Calculated properties

| Crystal | Space group | Functional | Remark | Result | expt. |
|---|---|---|---|---|---|
| Ba₃PbTa₂O₉ | P3̄m1, trigonal | HSE06 | - | density 7.843 g/cm³; mean distance to the nearest neighbour 2.171 Å; lattice constant a 5.921 Å; lattice constant c 7.846 Å; mean distance from the Pb site to its 6 nearest neighbours 2.454 Å | - |
| Ni₂O(PO₄) | Pnma, orthorhombic | r²SCAN+U | - | density 4.59 g/cm³ | - |
| Ti₄N | P2/m, monoclinic | r²SCAN | - | density 4.69 g/cm³; cohesive energy 5.55 eV/atom; states at Fermi level 0.502 per eV per atom | - |
| amorphous As27Si6Te49S18 | - | r²SCAN+rVV10 | a learned potential made the glass | density 4.761 g/cm³; Young's modulus 19.146 GPa; mean coordination 2.460; mean bond length 2.546 Å; formation energy -0.031 eV/atom | - |
| CuNb₂Sb₃ | P4̄m2, tetragonal | r²SCAN | - | density 8.580 g/cm³; mean distance to the nearest neighbour 2.791 Å; lattice constant a 3.764 Å; lattice constant c 8.394 Å; mean distance from the Nb site to its 9 nearest neighbours 2.882 Å | - |
| Sc₃VCo₄ | P4/mmm, tetragonal | r²SCAN | - | density 6.184 g/cm³; mean distance to the nearest neighbour 2.577 Å; lattice constant a 2.987 Å; lattice constant c 12.69 Å; mean distance from the V site to its 8 nearest neighbours 2.461 Å | - |
| amorphous Si67Al33 oxide | - | a learned potential | - | density 2.356 g/cm³; number density 70.480 atoms/nm³; mean coordination of the cations 4.064 | - |
| AlTaO4 | Pbcn | r²SCAN | - | density 7.52 g/cm³; energy above competing phases -28 meV/atom; cohesive energy 7.01 eV/atom | density = 7.47 g/cm³ (alumotantite) |
| TiTe5 | Cmcm | r²SCAN+rVV10 | - | density 5.94 g/cm³; energy above competing phases 5 meV/atom; cohesive energy 3.32 eV/atom; states at Fermi level 0.11 per eV per atom | - |
| Al₅N₃As₂ | Cm, monoclinic | r²SCAN | - | density 3.776 g/cm³; mean distance to the nearest neighbour 2.014 Å; lattice constant a 11.29 Å; lattice constant b 3.451 Å; lattice constant c 8.557 Å; β of the conventional cell 120.4 ° | - |
| MnSnGeO₅ | C2/c, monoclinic | r²SCAN+U | - | density 5.51 g/cm³ | - |
| Fe2NiSn3 | Cmmm | r²SCAN | - | density 8.14 g/cm³; energy above competing phases 106 meV/atom; cohesive energy 3.90 eV/atom; states at Fermi level 0.66 per eV per atom | - |